Simulation summary

## Ac1 C2 Co1 (Amm2), (111) facet, ISPIN = 1
DFT-r2SCAN results
E_surf: 1.10 J m-2

## Mn5Ge3 (C2/c)
DFT-r2SCAN results
Mn 3d partial density of states at the Fermi level per eV per Mn atom: 0.70
Ge 4s partial density of states at the Fermi level per eV per Ge atom: 0.047
Ge 4p partial density of states at the Fermi level per eV per Ge atom: 0.21